Computed values

Task: estimate the HSE06 result for intermetallic Au2AgIn2Sn (P-4m2, no. 115).
Answer: density of states within about 0.2 eV of the Fermi level 0.273 states/eV per atom

Q: What does HSE06 give for weberite-type Y3TaO7 (C2221, no. 20)?
A: The calculated least direct gap is 5.42 eV.

Q: What does r²SCAN+rVV10 give for sodium amidoborane (NaBNH5) (Pbca, no. 61)?
A: The quadrupole coupling size (B) is 0.171 MHz, the highest NQR line (B) is 0.097 MHz, the field gradient Vzz (N) is -7.78 ×10²¹ V/m², the field gradient's asymmetry (N) is 0.36, the quadrupole coupling size (N) is 3.85 MHz and the highest NQR line (N) is 3.23 MHz.

Task: estimate the r²SCAN+rVV10 result for C9H9Cl3 (P-1, no. 2).
Answer: elastic constant (C45) 0.3 GPa, elastic constant (C46) -4.2 GPa and elastic constant (C56) 0.5 GPa